{"formula": "Ta3NbRu5Co", "sg": "Cm", "xc": "r2SCAN", "average distance d_avg from Nb to the 8 nearest atoms [Å]": 2.639, "average distance d_avg from Ta to the 8 nearest atoms [Å]": 2.692}